Calculated properties

crystal & space group & case & method & strain energy per atom [meV atom⁻¹] & avg. in-plane stress (+ = tension) [GPa] \\
\hline
aluminum nitride & Fm$\bar{3}$m & (001) plane strained biaxially by -3.6%, remaining dimensions unchanged & AM05 & 47.92 & -28.26 \\